* Fe2NbAl (P4/mmm): DFT-r2SCAN energy above the convex hull 71 meV/atom, cohesive energy 5.00 eV/atom, density of states at the Fermi energy 0.37 per eV per atom, unrenormalized Sommerfeld coefficient γ0 3.52 mJ/(mol K²), calculated density 7.08 g/cm³
* tetragonal La₃BiCu₂O₈ (No. 99): DFT-r2SCAN energy above the convex hull 39 meV/atom, cohesive energy 5.60 eV/atom, density of states at the Fermi energy 0.05 per eV per atom, unrenormalized Sommerfeld coefficient γ0 1.7 mJ/(mol K²), calculated density 7.35 g/cm³, ΔEf with SOC -2.382 eV/atom